When Ca2 Li1 O6 Ru1 [I4/m] is calculated with PBEsol+SOC, the net magnetic moment is 0.07 μB/atom.